First-principles data

Sc2CoPdGa4 in Amm2; r2SCAN; hull distance: 33 meV per atom; atomization energy per atom: 4.17 eV per atom; total density of states (TDOS) at E_F: 0.47 per eV per atom; bare electronic specific heat coefficient γ: 8.88 mJ/(mol K²); density: 6.88 g cm⁻³